DFT results

(010)-oriented Fe2GaN3 surface in Imm2, film thickness 18.9 Å / PBE (remark: doubtful) / surface energy γ 1.37 J/m^2
(100)-oriented Mo3Ag2 surface in C2/m, film thickness 20.4 Å / PBEsol / surface energy γ 2.86 J/m^2
(111)-oriented inverse perovskite Ba3PbN surface / r²SCAN+rVV10 / surface energy γ 0.47 J/m^2
ZnSiSb2 in P3m1, (11-20) surface, 6.5 Å film / LDA / surface energy γ 0.46 J/m^2
(010)-oriented MnFeCo2 surface in Imm2, film thickness 8.0 Å / PBE (remark: doubtful: it includes the strain energy of another functional's geometry) / surface energy γ 2.54 J/m^2
(0001)-oriented MoSnSi surface in P3_212, film thickness 7.0 Å / PBEsol / surface energy γ 1.50 J/m^2
(100)-oriented Ga3PAs2 surface in Imm2, film thickness 5.9 Å / PBE (remark: doubtful: it includes the strain energy of another functional's geometry) / surface energy γ 0.65 J/m^2
(010)-oriented ordered GeS0.4Te0.6 surface in Cm, film thickness 6.0 Å / PBEsol / surface energy γ 0.43 J/m^2